First-principles data

| crystal | space group | theory | result |
|---|---|---|---|
| Al5PtPdSr | Imm2 | r²SCAN | elastic constant (C11) 147 GPa; elastic constant (C12) 60.9 GPa; elastic constant (C13) 41.8 GPa; elastic constant (C22) 163 GPa; elastic constant (C23) 60.7 GPa; elastic constant (C33) 142 GPa |
| Y5Mg4Ru4 | I4/m | r²SCAN | elastic constant (C16) 5.0 GPa |
| Au4LaAs | F-43m | r²SCAN | elastic constant (C11) 136 GPa; elastic constant (C12) 103 GPa; elastic constant (C44) 19.8 GPa |
| NaGe6As6 | C2/m | r²SCAN | elastic constant (C11) 56.8 GPa; elastic constant (C12) 29.1 GPa; elastic constant (C13) 14.7 GPa; elastic constant (C22) 71.7 GPa; elastic constant (C23) 12.1 GPa; elastic constant (C33) 33.4 GPa |
| NbScO4 | Pnc2 | r²SCAN | elastic constant (C44) 65.2 GPa; elastic constant (C55) 59.5 GPa; elastic constant (C66) 100 GPa |
| V3Sb4 | C2/m | r²SCAN | elastic constant (C11) 173 GPa; elastic constant (C12) 38.8 GPa; elastic constant (C13) 30.9 GPa; elastic constant (C22) 150 GPa; elastic constant (C23) 52.7 GPa; elastic constant (C33) 159 GPa |
| MgYbGe | Pnma | r²SCAN | elastic constant (C44) 43.8 GPa; elastic constant (C55) 42.4 GPa; elastic constant (C66) 54.2 GPa |
| Ba3P14 | P21/c | r²SCAN | elastic constant (C44) 14.6 GPa; elastic constant (C55) 11.7 GPa; elastic constant (C66) 19.3 GPa; elastic constant (C15) 1.2 GPa; elastic constant (C25) 4.4 GPa; elastic constant (C35) -2.0 GPa |